Calculated properties

GeTe$_{2}$ (space group P$\bar{3}$m1), (01$\bar{1}$1)-oriented surface | r²SCAN+rVV10 | surface energy: 0.3 J m-2